NbV$_2$Co$_9$ (P4/mmm) by DFT (r2SCAN) => energy above the hull (EAH) 48 meV per atom, atomization energy per atom 4.88 eV/atom, DOS at E$_F$ 0.57 per eV per atom, bare Sommerfeld coefficient 16.1 mJ/(mol K²), theoretical density 8.96 g cm⁻³
Au4InSb (Cm) by DFT (r2SCAN) => energy above the hull (EAH) 47 meV per atom, atomization energy per atom 3.17 eV/atom, DOS at E$_F$ 0.26 per eV per atom, bare Sommerfeld coefficient 3.66 mJ/(mol K²), theoretical density 12.82 g cm⁻³, E$_{form}$ (SOC) -0.064 eV/atom
half-Heusler NbCoSb (F$\bar{4}$3m) by r2SCAN, harmonic, at constant volume => constant-volume heat capacity at 298 K (r2SCAN, harmonic approximation) 71.1 J/(mol K)
Ba$_2$Pd$_3$CuGa$_4$ (P$\bar{4}$m2) by DFT (r2SCAN) => energy above the hull (EAH) 59 meV per atom, atomization energy per atom 3.74 eV/atom, DOS at E$_F$ 0.50 per eV per atom, bare Sommerfeld coefficient 11.7 mJ/(mol K²), theoretical density 7.36 g cm⁻³
amorphous Cu58.6Zr41.4 by DFT (r2SCAN) (remark: a learned potential made the glass) => vibrational entropy at 300 K 4.37 k_B per atom, zero-point vibrational energy (ZPVE) 27.6 meV per atom
MgZrPd$_6$ (P4/mmm) by DFT (r2SCAN) => energy above the hull (EAH) 0.0 meV per atom, atomization energy per atom 4.68 eV/atom, DOS at E$_F$ 0.65 per eV per atom, bare Sommerfeld coefficient 12.16 mJ/(mol K²), theoretical density 10.02 g cm⁻³
Ba$_3$Ga$_4$Ge$_4$ (C2/m) by DFT (r2SCAN) => energy above the hull (EAH) 43 meV per atom, atomization energy per atom 3.53 eV/atom, DOS at E$_F$ 0.26 per eV per atom, bare Sommerfeld coefficient 6.7 mJ/(mol K²), theoretical density 5.74 g cm⁻³
Ag$_2$ZnSiTe$_4$ (I$\bar{4}$) by r2SCAN+rVV10 => isochoric heat capacity C$_V$ at T = 50 K 93.6 J/(mol K), isochoric heat capacity C$_V$ at T = 100 K 147.2 J/(mol K), isochoric heat capacity C$_V$ at T = 200 K 180.8 J/(mol K), isochoric heat capacity C$_V$ at T = 298 K 190.4 J/(mol K), isochoric heat capacity C$_V$ at T = 600 K 196.8 J/(mol K), isochoric heat capacity C$_V$ at T = 1000 K 198.4 J/(mol K)